Formula; Symmetry; Functional; Remark; Unit cell volume (Z = 2) [Å³]
PaPt4Ge12; Im-3; DFT (r2SCAN); -; 635.5
monoclinic iron(II) pyrophosphate (Fe₂P₂O₇); C2/m, No. 12; MACE-MPA-0 (machine-learned potential); doubtful: it relaxed to a cell whose proportions differ from the given one's by over 8%; 253.5